{"compound": "interface between Cu(001) and rhombohedral perovskite-type LaAlO₃(10−14)", "method": "r2SCAN+rVV10", "spacing [Å]": 1.75}
{"compound": "interface between Tl(0001) and Sr-terminated orthorhombic perovskite-type SrHfO₃(010)", "method": "r2SCAN+rVV10", "spacing [Å]": 3.00}
{"compound": "interface between Cu(001) and ZrO₂(111) (baddeleyite type)", "method": "r2SCAN+rVV10", "spacing [Å]": 1.82}
{"compound": "CuPd(110) on ScPO4(100) (zircon structure)", "method": "r2SCAN+rVV10", "spacing [Å]": 2.01}
{"compound": "interface between Au(001) and orthorhombic perovskite-type CaTiO₃(001)", "method": "r2SCAN+rVV10", "spacing [Å]": 2.22}
{"compound": "interface between V(110) and rock salt-type SrO(110)", "method": "r2SCAN+rVV10", "spacing [Å]": 1.40}
{"compound": "interface between Ta(110) and rock salt-type BaO(001)", "method": "r2SCAN+rVV10", "spacing [Å]": 2.28}
{"compound": "interface between Ru(0001) and β-NaFeO2-type LiGaO₂(100)", "method": "r2SCAN+rVV10", "spacing [Å]": 2.02}
{"compound": "interface between Ru(0001) and GeO₂(0001) (quartz type)", "method": "r2SCAN+rVV10", "spacing [Å]": 1.84}
{"compound": "interface between Ni(111) and TiO₂(001) (anatase type)", "method": "r2SCAN+rVV10", "spacing [Å]": 1.71}
{"compound": "Ga(010) on BN(0001) (layered boron nitride structure)", "method": "r2SCAN+rVV10", "spacing [Å]": 3.72}
{"compound": "interface between Zr(0001) and orthorhombic perovskite-type LaInO₃(010)", "method": "r2SCAN+rVV10", "remark": "the interface didn't stay intact", "spacing [Å]": 0.66}
{"compound": "interface between Sn(100) and fluorite-type PbF₂(110)", "method": "r2SCAN+rVV10", "spacing [Å]": 2.86}
{"compound": "interface between Ir(111) and Co2Si-type Ni₂Si(210)", "method": "r2SCAN+rVV10", "spacing [Å]": 1.90}
{"compound": "interface between Ba(110) and baryte-type BaSO₄(001)", "method": "r2SCAN+rVV10", "spacing [Å]": 2.44}
{"compound": "interface between Pt(001) and wurtzite-type ZnO(10−10)", "method": "r2SCAN+rVV10", "spacing [Å]": 1.96}
{"compound": "interface between Cd(0001) and Ti-terminated tetragonal perovskite-type PbTiO₃(100)", "method": "r2SCAN+rVV10", "spacing [Å]": 2.68}
{"compound": "interface between Re(0001) and rhombohedral perovskite-type LaAlO₃(11−20)", "method": "r2SCAN+rVV10", "spacing [Å]": 1.78}
{"compound": "interface between Y(0001) and rock salt-type HfC(110)", "method": "r2SCAN+rVV10", "spacing [Å]": 2.02}
{"compound": "interface between V(110) and TiO₂(101) (rutile type)", "method": "r2SCAN+rVV10", "spacing [Å]": 1.33}
{"compound": "interface between Cu(111) and monoclinic tungsten trioxide-type WO₃(001)", "method": "r2SCAN+rVV10", "spacing [Å]": 1.47}
{"compound": "Ag(111) on Ga2O3(010) (β-gallia structure)", "method": "r2SCAN+rVV10", "spacing [Å]": 2.14}
{"compound": "interface between Ni(001) and scheelite-type PbWO₄(001)", "method": "r2SCAN+rVV10", "spacing [Å]": 1.55}
{"compound": "Au(001) on TiO2(110) (rutile structure)", "method": "r2SCAN+rVV10", "spacing [Å]": 1.93}